First-principles data

With HSE06, we obtain for an atomically thin sheet of Bi2Te3 (two monolayers stacked with a 180° twist, tellurium above deeper-lying tellurium) (remark: doubtful) an ionization energy of 5.2 eV.

With PBE, we obtain for anatase-type ZrO2(1 1 0) (space group I4_1/amd, tetragonal) (5.6 Å slab) a surface ionization energy of 6.5 eV.

Calculations on an atomically thin sheet of BiSb5Se2Te7 (space group Cm, monoclinic) (1L) with HSE06@PBE (remark: doubtful) yield a surface ionization energy of 5.3 eV.

With HSE06@PBE, we obtain for SiGe(10-10) (space group R-3m, rhombohedral) (film thickness: 6.9 Å, termination: H) a surface ionization energy of 5.3 eV.

With PBE0@PBE, we obtain for an atomically thin sheet of Sb2Se3 (2L, θ = 180°, Se atop Se) an ionization energy of 5.6 eV.

Calculations on SnSi3(1 0 0) (space group P2/m, monoclinic) (film thickness: 22.8 Å, termination: H) with HSE06@PBE yield a surface ionization energy of 4.6 eV.

With PBE+D3(BJ), we obtain for an atomically thin sheet of CdI2-type HfSe2 (3L) a surface ionization energy of 5.4 eV.

Calculations on Mg2ZnO3(0 1 0) (space group C2/m, monoclinic) (4.5 Å slab) with HSE06@PBE yield a surface ionization energy of 6.3 eV.